Computed values

Crystal & Space group & System & Method & Remark & Result \\
\hline
SrPdSn2 & Cmcm, orthorhombic & - & r2SCAN & - & shear modulus 25.9 GPa; Young's modulus 68.1 GPa; Poisson ratio 0.32; density 6.81 g/cm³; hydrostatic bulk modulus 60.0 GPa; universal anisotropy index 0.38 \\
Sr2YMn2AlO7 & Ima2, orthorhombic & - & r²SCAN+U & - & distance to the next valence band of its spin 0.00 eV \\
CaMo5O8 & P21/c, monoclinic & - & r²SCAN+U & - & field gradient Vzz (Ca) 1.06 ×10²¹ V/m²; field gradient's asymmetry (Ca) 0.73; quadrupole coupling size (Ca) 1.04 MHz; highest NQR line (Ca) 0.211 MHz \\
MgCd4O5 & I-4 & -0.75% uniaxial strain along [001] & r2SCAN & - & lowest optical phonon at the zone centre (negative if imaginary) 80.20 cm⁻¹ \\
CuV2F12 & P-1 & sheet, 1 layer & r²SCAN+D3(BJ) & - & mean distance to the nearest neighbour 1.787 Å; height between the outermost atoms 7.123 Å; lattice constant a 4.868 Å; lattice constant b 5.170 Å \\
Ba3Sr3Ca8 & C2/m & - & r2SCAN & - & electrons outside the atoms per formula unit 0.49 \\
ordered GaSb0.75As0.25 & I-42m, tetragonal & arsenic on the gallium site (As_Ga) & r²SCAN+rVV10 with HSE06 band edges & further charges may be stable & transition level above valence band (+2/+1) 0.04 eV; transition level below conduction band (+2/+1) 0.83 eV; transition level above valence band (+1/0) 0.41 eV; transition level below conduction band (+1/0) 0.47 eV \\
RaSrMn2O6 & P63/mmc, hexagonal & - & r2SCAN & - & mean spins with what they induce (Mn) 2.89 μB \\
beta-TaON & P21/c & interstitial H & HSE06 & - & transition level above valence band (+1/-1) 2.88 eV; transition level below conduction band (+1/-1) 0.28 eV \\
PbPu(AsO4)2 & C2/m, monoclinic & - & r2SCAN & - & nearest neighbours (As–O) 1.65 Å; nearest neighbours (Pu–O) 2.17 Å; nearest neighbours (Pb–O) 2.52 Å \\
Na2SrSnBr6 & R3, rhombohedral & - & r²SCAN+rVV10+SOC & - & formation energy -1.84 eV/atom \\
Ag6MgS4 & P42/nmc, tetragonal & - & r²SCAN+rVV10 & - & net magnetic moment 0.00 μB/atom \\
selenium(IV) fluoride (SeF4) & P212121, orthorhombic & - & r²SCAN+rVV10 & - & elastic constant (C44) 1.3 GPa; elastic constant (C55) 4.4 GPa; elastic constant (C66) 10.9 GPa \\
Cs2Ba3Cu2Sb2S10 & C2/m, monoclinic & arsenic on the sulfur site (As_S), lattice site 8j, frac. coords. 0.06 0.14 0.74, grown under conditions where the defect forms most readily & r²SCAN+rVV10 with HSE06 band edges & further charges may be stable & formation energy with Fermi level in mid gap 1.08 eV \\
ZrNiAs & Pnma, orthorhombic & - & r2SCAN & - & formation energy -0.96 eV/atom \\
CaNiF6 & R-3, rhombohedral & +2.4% isotropic strain within the (11-20) plane & PBEsol & - & median energy of the optical transitions 4.833 eV; energy relative to the unstrained cell 1.647 meV/atom; mean in-plane stress, positive in tension 1.324 GPa \\